r2SCAN predicts that BiZrIrO6 (space group P-31c) has an energy above the convex hull of 114 meV atom⁻¹, a cohesive energy of 5.40 eV per atom, a D(E_F) of 0.27 per eV per atom, a band value of the electronic specific heat coefficient of 5.67 mJ/(mol K²), a ρ of 8.03 g/cc and a formation energy with SOC of -1.790 eV per atom.
r2SCAN predicts that Ta2WMo3 (space group Cmmm) has an energy above the convex hull of 4 meV atom⁻¹, a cohesive energy of 6.96 eV per atom, a D(E_F) of 0.46 per eV per atom, a band value of the electronic specific heat coefficient of 6.48 mJ/(mol K²), a ρ of 14.12 g/cc and a formation energy with SOC of -0.172 eV per atom.
r2SCAN predicts that La4Rh3Zn (space group Pmm2) has an energy above the convex hull of 37 meV atom⁻¹, a cohesive energy of 4.86 eV per atom, a D(E_F) of 0.68 per eV per atom, a band value of the electronic specific heat coefficient of 12.80 mJ/(mol K²) and a ρ of 7.86 g/cc.
r2SCAN gives FePt4Cu3 (space group P4/mmm) an energy above the convex hull of 0.0 meV atom⁻¹, a cohesive energy of 5.14 eV per atom, a D(E_F) of 0.31 per eV per atom, a band value of the electronic specific heat coefficient of 5.76 mJ/(mol K²), a ρ of 15.7 g/cc and a formation energy with SOC of -0.239 eV per atom.